Calculated properties

Formula  Space group  Functional  Result
Na8Ag6Mn2O9  P-3  PBE+U  unit cell volume 379.0 Å³; number of atoms in the cell 25
SmIr2P2  C2  r²SCAN  unit cell volume 540.6 Å³; number of formula units Z 6